{"compound": "CaRbSbCl₆", "space_group": "P312, no. 149", "method": "r2SCAN", "unit cell volume (9 atoms) [Å³]": 304.9, "volume per atom [Å³]": 33.87}
{"compound": "RuCr₂Sb₆", "space_group": "I4/mcm, no. 140", "method": "r2SCAN+rVV10", "unit cell volume (36 atoms) [Å³]": 765.7}
{"compound": "Ag₄Mg₂Ba", "space_group": "I4/mmm, no. 139", "method": "PET-OMAD-S (machine-learned potential)", "unit cell volume (14 atoms) [Å³]": 302.5}
{"compound": "Mo₅Nb₆Ge", "space_group": "Immm, no. 71", "method": "r2SCAN", "unit cell volume [Å³]": 400.4, "number of formula units Z": 2}